| Formula | Space group | Functional | Result |
|---|---|---|---|
| NaScTe2 | R-3m | HSE12 | volume of the conventional unit cell (hexagonal axes, 12 atoms) 345.5 Å³; volume per atom 28.79 Å³ |
| CuAl2-type Ta2Ni | I4/mcm | PET-MAD-S 1.6 (machine-learned potential) | volume of the unit cell (12 atoms) 184.0 Å³; volume per atom 15.33 Å³ |